First-principles data

formula & symmetry & system & theory & remark & result \\
\hline
tetragonal ZrO$_2$(001)/Ru(10$\bar{1}$1) junction & - & - & r2SCAN+rVV10 & this method missed its lab check & static dielectric constant ε$_⊥$ of the film perpendicular to its plane 17.5 \\
monoclinic Cr1 O4 Zr1 & No. 13 & - & r2SCAN+U & - & convex hull distance ΔE$_{hull}$ 68 meV/atom; density ρ 5.60 g cm⁻³ \\
monoclinic Au1 Sc1 Zn11 & No. 12 & - & r²SCAN & - & principal EFG component V$_{zz}$ at the Sc site -0.51 ×10²¹ V/m²; η of the EFG at Sc 0.71; magnitude of the Sc quadrupole coupling constant 2.71 MHz; frequency of the uppermost Sc NQR line 0.549 MHz \\
cubic Au1 Ca2 Pd1 & No. 225 & - & AM05 & - & wavenumber of the lowest-lying optical phonon at the Brillouin zone centre (negative if imaginary) 55.51 cm-1 \\
triclinic C$_4$H$_5$N$_3$BrCl & No. 2 & - & r2SCAN+rVV10 shifted to the HSE06 gap & - & n$_∞$ 1.84; ε$_{inf}$ 3.39; index of refraction at 589 nm 1.90; long-wavelength birefringence 0.474; 589 nm birefringence 0.524; Abbe number 17 \\
monolayer BiOBr on In(001) & - & - & r2SCAN+rVV10 with HSE06 band edges & this method failed a lab check: a barrier's change between two contacts, against spectra & hole injection barrier 3.46 eV \\
BaFeO6I & P312 & - & TASK & not the ground state & maximum site-projected spin moment 4.238 Bohr magnetons \\
monoclinic Ba6 Fe4 O15 Y2 & No. 13 & - & r2SCAN+U and HSE06 & - & vibrational frequency with the highest IR intensity 565 cm-1; IR intensity of the most intense mode 2311 km/mol; infrared intensity sum 20945 km/mol; maximum polar LO phonon wavenumber 785 cm-1 \\
cubic GeTe(111)/WS$_2$(0001) junction & - & - & r2SCAN+rVV10 & - & ideal work of separation 0.30 J m-2; minimum atom–atom distance between film and substrate 3.00 Å; potential step due to the interface dipole 0.00 eV \\
La6Ge2SiTe3 & C2/m & - & r2SCAN+rVV10 & - & solar absorptance of an opaque sample 63 %; visible light transmittance of a 10 nm film 45 %; energy width ΔE of the hyperbolic window 0.00 eV; mean imaginary part of the interband dielectric function from 800 to 2500 nm 13 \\
hexagonal-diamond Ge & P63/mmc & holes & r2SCAN + SOC & The undoped crystal's own electrons and holes change the coefficient by 10 μV/K or more up to 10¹⁹ per cm³ at 300 K, up to 10¹⁹ at 600 K and up to 10²⁰ at 900 K, and the second set's often at heavier doping and lower temperature too. Those values, of which some even have their sign reversed, hang on the gap, and on giving electrons and holes the same relaxation time. r2SCAN can close a real gap. HSE06 gives these bands a gap of 0.29 eV & absolute Seebeck coefficient S(T = 300 K) at doping level N = 1e+18 cm⁻³ -32 μV K⁻¹; absolute Seebeck coefficient S(T = 300 K) at doping level N = 1e+19 cm⁻³ 120 μV K⁻¹; absolute Seebeck coefficient S(T = 300 K) at doping level N = 1e+20 cm⁻³ 67 μV K⁻¹ \\
amorphous hafnium-silicon-nitrogen-oxygen (18.2 at.% Hf, 18.2 at.% Si, 18.2 at.% N and 45.5 at.% O) & - & C$_{\mathrm{N}}$ center, mean of the individual site values & HSE06 & this method failed its lab check in oxides; a learned potential made the glass & effective U for charge state +1 0.17 eV; effective U for charge state 0 0.19 eV \\
wurtzite AlN & P63mc & Li on Al's site next to O on N's site & HSE06 & - & spin magnetic moment in the 0 charge state 1 Bohr magnetons; spin magnetic moment in the -1 charge state 0 Bohr magnetons \\
xenotime HoPO$_4$ & - & - & r²SCAN & - & single-axis rms displacement u$_{rms}$ (Ho, 0 K) 0.029 Å; single-axis rms displacement u$_{rms}$ (P, 0 K) 0.037 Å; single-axis rms displacement u$_{rms}$ (O, 0 K) 0.055 Å \\
monoclinic Ag1 Cl6 Cu1 Sc1 & No. 15 & - & r2SCAN+U & - & average partial charge on silver by Bader partitioning 0.69 e; average partial charge on copper by Bader partitioning 1.02 e; average partial charge on scandium by Bader partitioning 2.01 e; average partial charge on chlorine by Bader partitioning -0.62 e \\
monoclinic Ca1 Pd1 Sn4 & No. 11 & - & r²SCAN & - & maximum ρλ over the transport axes 21.3 ×10⁻¹⁶ Ω m² \\
Y2ZrZn & P4/mmm & - & r²SCAN & - & maximum local spin magnetic moment μ$_{spin}$ within a sphere 0.65 Bohr magnetons \\
rhombohedral Ca1 Cu4 Sb2 & No. 166 & - & r²SCAN & - & DOS at E$_F$ 0.25 per eV per atom \\
rhombohedral Bi1 Co2 Mg1 O6 & No. 146 & Co$_{\mathrm{Mg}}^{0}$ center, supercell of 40 atoms & HISS & - & total spin magnetic moment of the cell 7 Bohr magnetons; maximum site-projected spin moment 2.722 Bohr magnetons \\
Mo5As4 & I4/m & - & r²SCAN & - & electron occupation of the 4d subshell per molybdenum atom 5.4; band center ε_4d − E$_F$ of occupied Mo states -3.06 eV; electron occupation of the 4s subshell per arsenic atom 1.5; band center ε_4s − E$_F$ of occupied As states -12.00 eV; electron occupation of the 4p subshell per arsenic atom 3.3; band center ε_4p − E$_F$ of occupied As states -4.34 eV \\
tetragonal Ga4 Ir3 Pt1 Sr2 & No. 115 & - & r²SCAN & metallic, and in good metals electrons carry most of the heat & bulk modulus divided by modulus of rigidity 3.00; longitudinal acoustic velocity 4.07 km s⁻¹; v$_t$ 1.96 km s⁻¹; average sound speed v$_{avg}$ 2.20 km s⁻¹; Debye temperature T$_D$ 245 K; lower limit of lattice thermal conductivity 0.62 W/(m·K) \\
monoclinic ordered Sn$_{0.5}$Si$_{0.5}$F$_3$ & No. 15 & - & r2SCAN shifted to the HSE06 gap & - & direct-transition absorption onset at α = 1 × 10⁴ cm⁻¹ 6.38 eV; calculated E$_{onset}$ − E$_g$ 0.00 eV; direct-transition absorption onset at α = 10 × 10⁴ cm⁻¹ 6.67 eV; absorption coefficient at 589 nm from direct transitions 0.00 per μm; theoretical maximum power conversion efficiency of a 0.5 μm thick solar cell from direct absorption 0.0 % \\
monoclinic Ga2 Ni1 Pd1 & No. 4 & - & r²SCAN & - & L* 80; colour parameter a* 1; b* coordinate in CIELAB colour space 4; C* 4 \\
orthorhombic Cu2 Rh1 Sr2 & No. 71 & - & r²SCAN & - & principal EFG component V$_{zz}$ at the Sr site -4.90 ×10²¹ V/m²; η of the EFG at Sr 0.04; magnitude of the Sr quadrupole coupling constant 36.1 MHz; frequency of the uppermost Sr NQR line 6.02 MHz; principal EFG component V$_{zz}$ at the Rh site -6.19 ×10²¹ V/m²; η of the EFG at Rh 0.20 \\
SnMn4Se2Te3 & I-4m2 & - & HSE06 & - & maximum site-projected spin moment 4.551 Bohr magnetons \\
orthorhombic Au3 O2 Rb5 & No. 55 & 300 K & r2SCAN+rVV10 & - & Λ$_{median}$ of heat-carrying phonons 4.5 nm; median velocity of the phonons responsible for heat conduction 1.1 km s⁻¹; median lifetime of heat-carrying phonons 4.6 ps \\
wurtzite BeO & - & interstitial H diffusion, singly negative & RPA+ on HSE06's orbitals & this method missed its lab check & migration barrier in the (0 0 1) plane 1.40 eV \\
tetragonal Ag2 In1 Sc1 Se4 & No. 82 & - & r2SCAN+rVV10 & - & in-plane electron effective mass m*$_{ab}$ 0.31 m_e; electron effective mass along the c axis 0.38 m_e \\
Fr3CsBr4I4 & Amm2 & - & PET-MAD-S 1.6 (machine-learned potential) & without LO-TO splitting & highest phonon wavenumber at q = 0 (without LO–TO splitting) 193 cm-1 \\
Sr2MnTiO5 & Ima2 & - & r2SCAN+U shifted to the HSE06 gap & - & calculated E$_{onset}$ − E$_g$ 0.99 eV; direct-transition absorption onset at α = 10 × 10⁴ cm⁻¹ 2.95 eV; absorption coefficient at 589 nm from direct transitions 0.036 per μm; theoretical maximum power conversion efficiency of a 0.5 μm thick solar cell from direct absorption 5.0 % \\
La2Pt4Zn3Al & P-4m2 & - & r²SCAN & - & magnitude of the Al quadrupole coupling constant 2.90 MHz; frequency of the uppermost Al NQR line 0.869 MHz \\
triclinic Al7 Gd8 In1 O24 & No. 2 & - & HSE06 & - & calculated band gap 7.04 eV \\